We ran LDA on rock-salt BaTe (ε_[110] = +1.5%, uniaxial) (remark: doubtful) and found that its electron band mass is 0.29 m₀.

When GaN ((0001) plane strained biaxially by +1.5%) is calculated with PBE, the elastic strain energy is 6.223 meV/atom and the average in-plane stress (tensile positive) is 5.713 GPa.

When Lu2MgSnO6 (R3) is calculated with r²SCANh, the cell volume per atom is 12.2 Å3/atom.

When CuTiF6 (P4/mmm) is calculated with r²SCAN+U, the mass per unit volume is 3.06 g cm⁻³, the ΔE vs. competing phases is 131 meV/atom and the electronic DOS g(E_F) is 0.27 per eV per atom.

We ran r²SCAN+rVV10 on monoclinic SnGeBrF3 (P21) and found that its magnetic moment is 0.00 μ_B/atom.

When CsSbF6 (R-3) is calculated with HSE06, the theoretical bandgap is 7.85 eV.

When monoclinic Mg(BF4)I (C2/c) is calculated with HSE06, the theoretical smallest direct gap is 5.14 eV.

We ran r²SCAN on tetragonal K2ZnSnSe4 (I-4) and found that its cell volume per atom is 30.7 Å3/atom.